Ag3MnCl6 (P21/c) | HSE (remark: the magnetic order is undecided) | net magnetic moment: 4.0 μB/formula unit
Pd7Se4 (P21212) | HSE | total spin moment: 0.00 μB/formula unit
tetragonal Au3V2 (P4/nmm) | r²SCAN (remark: doubtful: the cells may be in different spin or electronic states, so their differences needn't come from the stated change; other calculations of this phase find no net moment) | magnetic moment: 3.10 μB/formula unit
hexagonal Cr2Se3O9 (P6_3/m) | r²SCAN | magnetic moment per formula unit: 0.00 μB
triclinic WTi7 (P-1) | r²SCAN | total spin moment: 0.00 μB per formula unit
rhombohedral Cr3Ge2O7Cl3 (R3m) | r2SCAN+U+rVV10 | total spin moment: 0.00 μB per formula unit
tetragonal UAsS (P4/nmm) | DFT-LDA | total magnetic moment: 2.14 μB per formula unit
corundum-type Ti2O3 (R-3c) | vdW-DF3-opt2 | total magnetic moment: 0.00 μB/formula unit
trigonal MgYAsS (P3m1) | r2SCAN+rVV10 | total spin moment: 0.00 μB/formula unit
tetragonal Zn4Cu9Sr (I4/mcm) | r²SCAN | magnetic moment: 0.00 μB per formula unit
monoclinic Zr9PdMg20O40 (C2/m) | PBE0 | magnetic moment: 0.00 μB/formula unit
rhombohedral VFe3O6 (R3) | r2SCAN+U | total spin moment: 3.0 μB per formula unit
trigonal YAl2B2O9H3 (P3) | r2SCAN+rVV10 | total magnetic moment: 0.00 μB/formula unit
cubic perovskite barium ruthenium trioxide | GGA-PBE (remark: doubtful) | magnetic moment: 1.99 μB/formula unit
rutile vanadium(IV) oxide (P4_2/mnm) | TASK | net moment per formula unit: 1.00 μB
orthorhombic lithium nitridoferrate(II) (Immm) | r²SCAN | magnetic moment: 2.52 μB per formula unit